Simulation summary

Magnéli phase V4O7 | r2SCANh | magnetic moment: 6.00 μB/formula unit
ScInTeO6 (#150) | r2SCAN+rVV10 | net magnetic moment: 0.00 μB per formula unit
LaMn2Si2N (Cmmm) | r2SCAN | net magnetic moment: 0.00 μB per formula unit
Ir15Ga16 (#166) | r2SCAN | total spin moment: 0.00 μB per formula unit
U2Co3Si (#194) | BEEF-vdW (remark: other calculations of this phase find no net moment) | net magnetic moment: 1.55 μB/formula unit
Sc4Ir3 (#148) | r2SCAN | total magnetic moment: 0.00 μB/formula unit
ZnNiSb2F16 (#2) | r2SCAN+rVV10 | total spin moment: 0.00 μB/formula unit
Co4Ag (#71) | PBEsol (remark: another spin order may be lower) | total spin moment: 6.60 μB/formula unit
Co2NiAgAl4 (#47) | PBEsol (remark: another spin order may be lower) | net magnetic moment: 0.94 μB per formula unit
Fe3C-type Pd3Si | revTPSS | magnetic moment: 0.00 μB per formula unit
Rb2CaSiO4 (I-4) | r2SCAN | total magnetic moment: 0.00 μB/formula unit
HgHfS2 (#10) | vdW-DF3-opt2 | net magnetic moment: 0.00 μB per formula unit
HfTa4C5 (#139) | r2SCAN | net magnetic moment: 0.00 μB/formula unit
NbFe4Si2 (#136) | r2SCAN | magnetic moment per formula unit: 9.19 μB
Ti15SbS32 (#166) | r2SCAN | total magnetic moment: 0.00 μB per formula unit
Gd2Te5 (#63) | vdW-DF-cx (remark: the magnetic order is undecided) | net magnetic moment: 0.00 μB per formula unit